1. Pd2Zn [Pnma, no. 62]: r2SCAN, at 300 K with vibrations vibrationally corrected r²SCAN volume at 300 K 14.52 Å³ per atom